| Compound | Symmetry | Theory | Bulk modulus B [GPa] |
|---|---|---|---|
| orthorhombic Mo₂Ir₅Pt | Amm2 | r2SCAN | 352 |
| cubic BaGa₄Sn₁₂ | Im3̄ | r2SCAN | 49 |